DFT results

Compound & Space group & Method & Result \\
\hline
NaBO₂ & R-3c, no. 167 & DFT (r2SCAN) & calculated min. direct gap 4.95 eV \\
Ga₃AlBAs₅ & R3m, no. 160 & BEEF-vdW & V/N 22.1 A^3/atom \\